Computed values

| Crystal | Theory | Remark | Calculated insulator gap [eV] |
|---|---|---|---|
| GaN/amorphous Lu0.7Hf0.3O1.65 interface | dielectric-dependent PBE0 | a learned potential made the glass | 5.794 |
| amorphous Al0.7Zr0.3O1.65 on GaN | dielectric-dependent PBE0 | a learned potential made the glass | 6.87 |
| GaN/amorphous Si0.9Be0.1O1.16N0.5 interface | dielectric-dependent PBE0 | a learned potential made the glass | 6.829 |
| amorphous Sc0.7Hf0.3O1.65 on Si | dielectric-dependent PBE0 | a learned potential made the glass; this method failed its lab check | 5.967 |
| GaN/amorphous Si0.9Ba0.1O1.38N0.35 interface | dielectric-dependent PBE0 | a learned potential made the glass | 7.128 |
| amorphous Nb2O5 on SiGe3 | dielectric-dependent PBE0 | a learned potential made the glass; this method failed its lab check | 5.268 |
| amorphous PrYO3 on GaN | dielectric-dependent PBE0 | a learned potential made the glass; 4f levels left out | 5.38 |